## Mg2ZrRh4Ge in No. 123
r²SCAN results
average atomic basin volume of magnesium from Bader analysis: 5.0 Å³
average atomic basin volume of zirconium from Bader analysis: 12.7 Å³
average atomic basin volume of rhodium from Bader analysis: 20.7 Å³
average atomic basin volume of germanium from Bader analysis: 14.3 Å³

## Ba2SiS4 in No. 14
r2SCAN+rVV10 results
⟨q_Bader⟩(Ba): 1.51 e
⟨q_Bader⟩(Si): 2.69 e
⟨q_Bader⟩(S): -1.43 e